Calculated properties

formula  space group  theory  energy above hull [meV/atom]  cohesive energy [eV/atom]  density [g/cm³]  formation energy with spin-orbit coupling [eV/atom]
Li<sub>2</sub>PbOsCl<sub>8</sub>  P-1  r²SCAN+rVV10  56  3.42  4.03  -1.283
ordered Hg<sub>0.5</sub>Cd<sub>0.5</sub>Te  Pbcn  r²SCAN+rVV10  29  2.08  7.12  -0.309